Task: estimate the DFT-r2SCAN result for Ba2SrSb2AsP3 (Cm).
Answer: conventional cell volume (Z = 2) 530.1 Å³

Task: estimate the DFT-PBEsol result for HfLaNaO$_4$ (P4/nmm).
Answer: cell volume 205.3 Å³ and number of atoms in the cell 14

Q: What does DFT-PBEsol give for PbLiSb (P4/nmm)?
A: The unit cell volume is 149.9 Å³, the number of atoms in the cell is 6 and the volume per atom is 24.98 Å³.

Task: estimate the r2SCAN+SOC result for Y$_3$GeTeSe (C2).
Answer: volume of the conventional unit cell (Z = 2) 317.3 Å³

Task: estimate the DFT-PBEsol result for BaAs$_2$Bi (C2/m).
Answer: volume of the unit cell 479.7 Å³, number of atoms in the cell 16 and volume per atom 29.98 Å³

Task: estimate the DFT-PBEsol result for MnBa$_2$Se$_4$ (Fmmm) (remark: not the ground state).
Answer: volume of the unit cell 749.2 Å³ and number of formula units Z 4

Q: What does PET-OMAD-S (machine-learned potential) give for Sc$_2$OSeTe (R3m)?
A: The unit cell volume (hexagonal axes, Z = 3) is 285.3 Å³.

Task: estimate the PBE+D3 result for Hg$_6$PbTe$_7$ (R3m).
Answer: volume of the unit cell (hexagonal axes) 1579 Å³ and number of atoms in the cell 42

Task: estimate the DFT-r2SCAN result for NiCa$_2$LiN$_2$ (P4$_2$/mnm).
Answer: volume of the conventional unit cell (Z = 2) 181.4 Å³

Task: estimate the r2SCAN+U result for Sr4ZnFe3O12 (Im-3m).
Answer: unit cell volume 458.8 Å³ and number of atoms in the cell 40

Q: What does r2SCAN+rVV10 give for Cs3RbK2H6 (C2/m)?
A: The unit cell volume is 650.2 Å³ and the number of atoms in the cell is 24.

Q: What does SevenNet-0+D3(BJ) (machine-learned potential) give for AuAgCl$_4$ (C2/c)?
A: The conventional cell volume (Z = 4) is 573.6 Å³.

Q: What does DFT-PBEsol give for AuTi$_2$ (I4/mcm)?
A: The unit cell volume (12 atoms) is 206.2 Å³.

Task: estimate the r2SCAN+rVV10 result for PuHgH$_2$Cl$_8$ (P$\bar{1}$).
Answer: volume of the unit cell (Z = 1) 300.6 Å³ and volume per atom 25.05 Å³

Task: estimate the MACE-MPA-0 (machine-learned potential) result for Pd$_2$NiNb$_3$Ti$_6$ (Cmmm).
Answer: unit-cell volume (Z = 2) 392.5 Å³ and volume per atom 16.35 Å³

Task: estimate the MACE-MPA-0 (machine-learned potential) result for NaNCO (R3m).
Answer: unit cell volume (hexagonal axes) 180.6 Å³ and number of atoms in the cell 12

Q: What does DFT-PBEsol give for SnNb$_5$ (P2/m) (remark: doubtful: it relaxed to a cell whose proportions differ from the given one's by over 8%)?
A: The cell volume (6 atoms) is 108.1 Å³ and the volume per atom is 18.01 Å³.

Q: What does SevenNet-l3i5 (machine-learned potential) give for Co2Ru2GeSi3 (Pm)?
A: The cell volume is 105.2 Å³ and the number of formula units Z is 1.

Q: What does r2SCAN+rVV10 give for KGeVCl$_6$ (P312)?
A: The unit cell volume is 242.1 Å³ and the number of atoms in the cell is 9.

Task: estimate the PBEsol+SOC result for ZnCuYLa (F$\bar{4}$3m).
Answer: unit cell volume 363.4 Å³, number of formula units Z 4 and volume per atom 22.71 Å³

Q: What does DFT-PBE give for NbZrSr$_2$O$_6$ (P4/mmm)?
A: The conventional cell volume (10 atoms) is 139.8 Å³ and the volume per atom is 13.98 Å³.

Task: estimate the MACE-MPA-0 (machine-learned potential) result for PbGe7 (Pmm2).
Answer: unit cell volume 406.8 Å³ and number of formula units Z 2

Q: What does DFT-PBEsol give for InGaS3 (P63/mmc)?
A: The volume of the unit cell is 210.8 Å³ and the number of atoms in the cell is 10.

Task: estimate the SevenNet-l3i5 (machine-learned potential) result for BiYO$_2$Se (Cmcm).
Answer: unit cell volume 375.4 Å³, number of atoms in the cell 20 and volume per atom 18.77 Å³